Calculated properties

We ran an independent-particle absorption spectrum (r²SCAN+rVV10, shifted to HSE06's gap) on Ag4NaF5 (space group I4/m, tetragonal) (gap: HSE06, wavelength: 589, thickness: 500) and found that its calculated optical absorption edge minus bandgap is 0.15 eV, its real part of the complex refractive index at 589 nm is 2.15 and its birefringence (λ = 589 nm) is 0.088.
When Sn2AlAg3Sr6 (space group C2, monoclinic) is calculated with sX-LDA, the DOS within ~0.4 eV of EF is 0.647 states/eV per atom.
We ran r²SCAN on C in place of Si at the interface of CoSi2(001) on Si(001), with half a plane of Co (1.69×10¹⁴ per cm²) (remark: another sort of site lies lower; a lone dopant may differ; an idealized interface; this method failed its lab check) and found that its Schottky barrier height for electrons, φBn is 0.59 eV and its p-type SBH is 0.19 eV.
We ran r²SCAN on GaHo3O6 (space group Cmc21, orthorhombic) and found that its static dielectric constant is 13.
We ran r²SCAN on ZnNb4Ge (space group P4/mcc, tetragonal) and found that its average Nb Bader charge is 0.58 e, its average Zn Bader charge is -1.06 e and its average Ge Bader charge is -1.25 e.
When Sn2Ag2Ba3 (space group C2/m, monoclinic) is calculated with r²SCAN, the average Ba Bader charge is 1.23 e, the average Ag Bader charge is -0.66 e and the average Sn Bader charge is -1.18 e.
When monoclinic Mo2HfO8 (space group C2/c, monoclinic) is calculated with r²SCAN, the r.m.s. amplitude of vibration of oxygen parallel to the a axis at 298 K is 0.107 Å, the RMS atomic displacement (O, b axis, 298 K) is 0.105 Å and the u_rms of O along c at 298 K is 0.104 Å.
We ran GGA-PBEsol on the Ta_Ti defect (site 1 of 3) in Rh3Ti5 (space group P4/mmm, tetragonal) (substitution level 1/20) and found that its substitution energy E_sub is 1.0 eV.
When the PtAl(100)/tetragonal ZrO2(001) interface is calculated with r²SCAN+rVV10, the minimum atom–atom distance between film and substrate is 1.80 Å and the interfacial dipole energy is -0.126 eV.
When the PtTeSe/PtSTe vdW heterojunction is calculated with r²SCAN+rVV10, the E_bind is 15.2 meV/Å², the interlayer separation is 3.56 Å and the interface dipole potential step is 0.326 eV.
When ZnAgPd2 (space group P4/mmm, tetragonal) is calculated with r²SCAN, the rigidity modulus is 47.1 GPa, the elastic modulus is 127 GPa, the Poisson's coefficient ν is 0.35, the D_calc is 10.7 g/cm^3, the bulk modulus of elasticity is 145 GPa and the Ranganathan–Ostoja-Starzewski anisotropy index is 2.2.
We ran a photovoltaic cell's simulation (drift-diffusion, with HSE06's gap and AMSET on r²SCAN's bands) on Ag2I3Cl (space group P-1) and found that its optical-to-electrical conversion efficiency under 638 nm laser irradiation is 35.7 %, its FF under 638 nm laser irradiation is 70 %, its short-circuit responsivity under a 638 nm laser is 452 mA/W and its Voc under 638 nm laser irradiation is 1.12 V.
We ran r²SCAN on InCo4CuSe8 (space group F-43m, cubic) and found that its electric field gradient (EFG) Vzz at copper nuclei is 0.00 ×10²¹ V/m², its electric field gradient (EFG) Vzz at cobalt nuclei is -2.22 ×10²¹ V/m², its asymmetry parameter of the electric field gradient at Co is 0.00, its Co NQCC (absolute value) is 22.5 MHz, its maximum cobalt nuclear quadrupole resonance (NQR) frequency is 4.83 MHz and its electric field gradient (EFG) Vzz at indium nuclei is 0.00 ×10²¹ V/m².
We ran r²SCAN on interstitial F next to interstitial O in diamond-cubic Ge (space group Fd-3m) and found that its pairing energy (> 0 is attractive) for F_i[+1] + O_i[0] → (F_i-O_i)[+1] is 0.58 eV and its pairing energy (> 0 is attractive) for F_i[-1] + O_i[0] → (F_i-O_i)[-1] is 0.44 eV.
When Ti12ZnMgLi2N16 (space group P4/mmm, tetragonal) is calculated with r²SCAN, the calculated VBM–CBM gap is 0.0 eV.
We ran r²SCAN+rVV10 with HSE06 band edges on the V_K defect in K2GeSe3 (space group P-1, triclinic) (lattice site 2i, frac. coords [0.1, 0.2, 0.12]) (remark: further charges may be stable) and found that its 300 K emission peak width (FWHM) for capture of a CBM electron by the 0 charge state is 0.53 eV.